DFT results

We ran TPSS on orthorhombic Cd₃SeTe₂ (No. 44) and found that its unit cell volume (Z = 2) is 406.2 Å³. We ran r²SCAN+rVV10 on zinc blende indium antimonide (No. 216) and found that its volume of the conventional unit cell (8 atoms) is 277.4 Å³. When monoclinic AgBeGaTe₃ (No. 8) is calculated with r²SCAN+rVV10, the volume of the unit cell (12 atoms) is 327.5 Å³. When tetragonal PtPd₃Ge₂Si₂ (No. 99) is calculated with PET-OMat-S (machine-learned potential), the volume of the unit cell is 123.0 Å³ and the number of formula units Z is 1.